[DFT-r2SCAN] Ni3Ir2Zn4GeSb in P3m1: conventional cell volume = 158.1 Å³, number of formula units Z = 1
[PBE+D3(BJ)] WTaS₂Se₂ in P3m1, #156: conventional cell volume = 115.6 Å³, number of atoms in the cell = 6
[DFT-PBEsol] Cu₂SeSO₈ in Amm2, #38: unit cell volume = 274.7 Å³, number of atoms in the cell = 24
[PET-OMAD-S (machine-learned potential)] HfTa3Si8 in Amm2: unit-cell volume = 357.5 Å³, number of formula units Z = 2
[WC] zinc-blende ZnO: volume of the unit cell = 94.11 Å³, number of formula units Z = 4
[DFT-PBEsol] ordered Hf₂.₅Zr₂.₅Pt₃ in Amm2, #38: cell volume = 609.1 Å³, number of atoms in the cell = 32
[DFT-PBEsol] antiperovskite Ce₃InN: conventional cell volume = 113.7 Å³, number of atoms in the cell = 5
[DFT-r2SCAN] AgTlGeF₆ in P312, #149: unit cell volume (9 atoms) = 160.6 Å³, volume per atom = 17.84 Å³